Simulation summary

* orthorhombic FrMnAlF6 (space group Imma): r2SCAN+U field gradient Vzz (Al) 1.46 ×10²¹ V/m², field gradient's asymmetry (Al) 0.05, quadrupole coupling size (Al) 5.17 MHz, highest NQR line (Al) 1.55 MHz